Computed values

| Crystal | Space group | System | Method | Remark | Result |
|---|---|---|---|---|---|
| Li$_{5}$GaS$_{4}$ | P2$_{1}$/m, #11 | holes in the valence band | r²SCAN + SOC | - | highest power factor over relaxation time (300 K) 6.2 ×10¹⁰ W/(m K² s); highest power factor over relaxation time (600 K) 16 ×10¹⁰ W/(m K² s); highest power factor over relaxation time (900 K) 28 ×10¹⁰ W/(m K² s) |
| kravtsovite (PdAg$_{2}$S) | - | holes in the valence band | r²SCAN + SOC | The undoped crystal's own electrons and holes change the coefficient by 10 μV/K or more up to 10²¹ per cm³ at 300 K, up to 10²¹ at 600 K and up to 10²¹ at 900 K, and the second set's often at heavier doping and lower temperature too. Those values, of which some even have their sign reversed, hang on the overlap, and on giving electrons and holes the same relaxation time. r2SCAN can close a real gap. HSE06 gives these bands no gap | highest power factor over relaxation time (600 K) 0.0026 ×10¹⁰ W/(m K² s); highest power factor over relaxation time (900 K) 0.20 ×10¹⁰ W/(m K² s) |
| Ga2SbAs | I-42d | electrons | HSE06 + SOC | - | highest power factor over relaxation time (with a coefficient of at least 100 microvolt per K, 300 K) 12 ×10¹⁰ W/(m K² s); highest power factor over relaxation time (with a coefficient of at least 100 microvolt per K, 600 K) 39 ×10¹⁰ W/(m K² s) |
| Ba$_{4}$Bi$_{3}$SbO$_{12}$ | C2/m, #12 | holes in the valence band | r²SCAN + SOC | The undoped crystal's own electrons and holes change the coefficient by 10 μV/K or more up to 10¹⁸ per cm³ at 900 K, and the second set's often at heavier doping and lower temperature too. Those values hang on the gap, and on giving electrons and holes the same relaxation time. r2SCAN usually makes a gap too narrow. HSE06 gives these bands a gap of 1.33 eV | highest power factor over relaxation time (300 K) 24 ×10¹⁰ W/(m K² s); highest power factor over relaxation time (600 K) 48 ×10¹⁰ W/(m K² s); highest power factor over relaxation time (900 K) 61 ×10¹⁰ W/(m K² s) |
| Li$_{4}$Ba$_{3}$Sb$_{4}$ | Immm, #71 | holes in the valence band | HSE06 + SOC | - | highest power factor over relaxation time (with a coefficient of at least 100 microvolt per K, 300 K) 7.1 ×10¹⁰ W/(m K² s) |
| CaPdSeO$_{6}$ | P312, #149 | free carriers (electrons) | HSE06 + SOC | - | highest power factor over relaxation time (300 K) 15 ×10¹⁰ W/(m K² s); highest power factor over relaxation time (600 K) 27 ×10¹⁰ W/(m K² s); highest power factor over relaxation time (900 K) 30 ×10¹⁰ W/(m K² s) |
| inverse spinel MgIn$_{2}$O$_{4}$ | Imma, #74 | free carriers (electrons) | r²SCAN + SOC | - | highest power factor over relaxation time (300 K) 2.0 ×10¹⁰ W/(m K² s); highest power factor over relaxation time (600 K) 5.6 ×10¹⁰ W/(m K² s); highest power factor over relaxation time (900 K) 10 ×10¹⁰ W/(m K² s) |
| La2MgO4 | I4/mmm | holes | r²SCAN + SOC | - | highest power factor over relaxation time (300 K) 15 ×10¹⁰ W/(m K² s); highest power factor over relaxation time (600 K) 32 ×10¹⁰ W/(m K² s); highest power factor over relaxation time (900 K) 50 ×10¹⁰ W/(m K² s) |
| Li6UO6 | R-3m | holes | HSE06 + SOC | - | highest power factor over relaxation time (300 K) 7.6 ×10¹⁰ W/(m K² s); highest power factor over relaxation time (600 K) 19 ×10¹⁰ W/(m K² s); highest power factor over relaxation time (900 K) 23 ×10¹⁰ W/(m K² s) |
| Bi$_{2}$Se$_{3}$ | P2$_{1}$/m, #11 | holes in the valence band | HSE06 + SOC | - | highest power factor over relaxation time (300 K) 15 ×10¹⁰ W/(m K² s); highest power factor over relaxation time (600 K) 29 ×10¹⁰ W/(m K² s); highest power factor over relaxation time (900 K) 41 ×10¹⁰ W/(m K² s) |
| ZnBeSe$_{2}$ | Cm, #8 | holes in the valence band | r²SCAN + SOC | - | highest power factor over relaxation time (with a coefficient of at least 100 microvolt per K, 300 K) 5.7 ×10¹⁰ W/(m K² s); highest power factor over relaxation time (with a coefficient of at least 100 microvolt per K, 600 K) 24 ×10¹⁰ W/(m K² s) |
| Ca2Pd2Ge | Fdd2 | holes | HSE06 + SOC | - | highest power factor over relaxation time (300 K) 7.4 ×10¹⁰ W/(m K² s); highest power factor over relaxation time (600 K) 19 ×10¹⁰ W/(m K² s); highest power factor over relaxation time (900 K) 22 ×10¹⁰ W/(m K² s) |
| Ag$_{2}$AuAlF$_{6}$ | C2/m, #12 | holes in the valence band | HSE06 + SOC | - | highest power factor over relaxation time (300 K) 30 ×10¹⁰ W/(m K² s); highest power factor over relaxation time (600 K) 33 ×10¹⁰ W/(m K² s); highest power factor over relaxation time (900 K) 30 ×10¹⁰ W/(m K² s) |
| SrAgP | P6$_{3}$/mmc, #194 | free carriers (electrons) | HSE06 + SOC | - | highest power factor over relaxation time (300 K) 33 ×10¹⁰ W/(m K² s); highest power factor over relaxation time (600 K) 86 ×10¹⁰ W/(m K² s); highest power factor over relaxation time (900 K) 130 ×10¹⁰ W/(m K² s) |
| Cu2CdSiTe2Se2 | Fmm2 | electrons | r²SCAN + SOC | The undoped crystal's own electrons and holes change the coefficient by 10 μV/K or more up to 10¹⁹ per cm³ at 900 K, and the second set's often at heavier doping and lower temperature too. Those values hang on the gap, and on giving electrons and holes the same relaxation time. r2SCAN usually makes a gap too narrow. HSE06 gives these bands a gap of 1.08 eV | highest power factor over relaxation time (300 K) 3.1 ×10¹⁰ W/(m K² s); highest power factor over relaxation time (600 K) 9.1 ×10¹⁰ W/(m K² s); highest power factor over relaxation time (900 K) 18 ×10¹⁰ W/(m K² s) |
| LaMgCuP$_{2}$ | P3m1, #156 | holes in the valence band | r²SCAN + SOC | The undoped crystal's own electrons and holes change the coefficient by 10 μV/K or more up to 10¹⁸ per cm³ at 600 K and up to 10¹⁹ at 900 K, and the second set's often at heavier doping and lower temperature too. Those values hang on the gap, and on giving electrons and holes the same relaxation time. r2SCAN usually makes a gap too narrow. HSE06 gives these bands a gap of 1.03 eV | highest power factor over relaxation time (with a coefficient of at least 100 microvolt per K, 600 K) 25 ×10¹⁰ W/(m K² s) |
| NaCuTiS$_{3}$ | Pnma, #62 | free carriers (electrons) | r²SCAN + SOC | The undoped crystal's own electrons and holes change the coefficient by 10 μV/K or more up to 10¹⁸ per cm³ at 300 K, up to 10²⁰ at 600 K and up to 10²⁰ at 900 K, and the second set's often at heavier doping and lower temperature too. Those values, of which some even have their sign reversed, hang on the gap, and on giving electrons and holes the same relaxation time. r2SCAN usually makes a gap too narrow. HSE06 gives these bands a gap of 0.96 eV | highest power factor over relaxation time (300 K) 12 ×10¹⁰ W/(m K² s); highest power factor over relaxation time (600 K) 19 ×10¹⁰ W/(m K² s); highest power factor over relaxation time (900 K) 24 ×10¹⁰ W/(m K² s) |
| Cu$_{2}$CdSiSe$_{4}$ | I$\bar{4}$2m, #121 | holes in the valence band | HSE06 + SOC | - | highest power factor over relaxation time (300 K) 13 ×10¹⁰ W/(m K² s); highest power factor over relaxation time (600 K) 45 ×10¹⁰ W/(m K² s); highest power factor over relaxation time (900 K) 77 ×10¹⁰ W/(m K² s) |
| LaTe$_{2}$ | Pma2, #28 | holes in the valence band | r²SCAN + SOC | The undoped crystal's own electrons and holes change the coefficient by 10 μV/K or more up to 10²⁰ per cm³ at 300 K, up to 10²⁰ at 600 K and up to 10²⁰ at 900 K, and the second set's often at heavier doping and lower temperature too. Those values hang on the overlap, and on giving electrons and holes the same relaxation time. r2SCAN can close a real gap. HSE06 gives these bands no gap | highest power factor over relaxation time (300 K) 23 ×10¹⁰ W/(m K² s); highest power factor over relaxation time (600 K) 42 ×10¹⁰ W/(m K² s); highest power factor over relaxation time (900 K) 53 ×10¹⁰ W/(m K² s) |
| SrMoO$_{4}$ | Cmcm, #63 | holes in the valence band | HSE06 + SOC | - | highest power factor over relaxation time (300 K) 13 ×10¹⁰ W/(m K² s); highest power factor over relaxation time (600 K) 28 ×10¹⁰ W/(m K² s); highest power factor over relaxation time (900 K) 35 ×10¹⁰ W/(m K² s) |
| SiO2 | Ibam | electrons | HSE06 + SOC | - | highest power factor over relaxation time (300 K) 3.0 ×10¹⁰ W/(m K² s); highest power factor over relaxation time (600 K) 8.4 ×10¹⁰ W/(m K² s); highest power factor over relaxation time (900 K) 15 ×10¹⁰ W/(m K² s) |
| CsCu$_{2}$ICl$_{2}$ | P2$_{1}$/m, #11 | free carriers (electrons) | r²SCAN + SOC | - | highest power factor over relaxation time (300 K) 2.6 ×10¹⁰ W/(m K² s); highest power factor over relaxation time (600 K) 6.8 ×10¹⁰ W/(m K² s); highest power factor over relaxation time (900 K) 11 ×10¹⁰ W/(m K² s) |
| Cu$_{3}$NbO$_{4}$ | I$\bar{4}$2m, #121 | free carriers (electrons) | HSE06 + SOC | - | highest power factor over relaxation time (300 K) 3.0 ×10¹⁰ W/(m K² s); highest power factor over relaxation time (600 K) 8.4 ×10¹⁰ W/(m K² s); highest power factor over relaxation time (900 K) 15 ×10¹⁰ W/(m K² s) |
| monoclinic ZrO2 | P21/c | electrons | r²SCAN + SOC | - | highest power factor over relaxation time (300 K) 9.5 ×10¹⁰ W/(m K² s); highest power factor over relaxation time (600 K) 24 ×10¹⁰ W/(m K² s); highest power factor over relaxation time (900 K) 39 ×10¹⁰ W/(m K² s) |